First-principles data

Task: estimate the DFT-LDA result for a Li-on-Cr substitution (12-fold site) in Cr23C6 in Fm-3m (1 in 23).
Answer: DOS within ~0.4 eV of E_F 0.771 states/eV per atom

Task: estimate the r2SCAN meta-GGA result for MnPt2Pd8 in C2/m (spins alternating (010) planes).
Answer: DOS within ~0.4 eV of E_F 1.238 states/eV per atom, maximum local spin moment 4.271 μB and energy difference ΔE with respect to the ferromagnetically initialised state 17.30 meV per Mn atom

Task: estimate the BEEF-vdW result for the (1 0 0) facet of PtIn5 in P21/m (4.2 Å film).
Answer: DOS within ~0.4 eV of E_F 0.646 states/eV per atom

Q: What does r2SCAN meta-GGA give for a neutral As-site vacancy (next to 5 Sc and 1 Ti) in Sc4TiAs5 in I4/m (40-atom cell)?
A: The DOS within ~0.4 eV of E_F is 0.374 states/eV per atom.